- Ba2NiGe3 in Fmmm, orthorhombic: r²SCAN bulk modulus 53 GPa
- AgIrF5 in C2/c, monoclinic: r²SCAN bulk modulus 31 GPa